Computed values

According to r2SCAN meta-GGA, KTi2SbO6 [Pma2] has a unit cell volume (20 atoms) of 261.8 Å³ and a volume per atom of 13.09 Å³.
At the r²SCAN+D3(BJ) level, Al2GeO5 [Cmcm] shows a unit cell volume of 312.9 Å³, a number of atoms in the cell of 32 and a volume per atom of 9.778 Å³.
According to PET-MAD-S 1.6 (machine-learned potential), Ta2W3C2N3 [Amm2] has a volume of the conventional unit cell of 211.0 Å³ and a number of formula units Z of 2.
According to r2SCAN meta-GGA, Ta3O7F [Cmmm] has a unit-cell volume of 265.1 Å³ and a number of formula units Z of 2.
At the PBE+D3(BJ) level, WMo2ReS8 [P-6m2] shows a unit cell volume of 205.8 Å³, a number of formula units Z of 1 and a volume per atom of 17.15 Å³.
According to r²SCAN+U, CaFe2SiO6 [Cc] has a cell volume (40 atoms) of 462.8 Å³.
According to DFT (PBEsol), anhydrite (calcium sulfate) [Cmcm] has a volume of the unit cell (24 atoms) of 303.3 Å³.
At the r2SCAN meta-GGA level, Au4CuSn4 [I-42m] shows a volume of the conventional unit cell of 395.9 Å³ and a number of formula units Z of 2.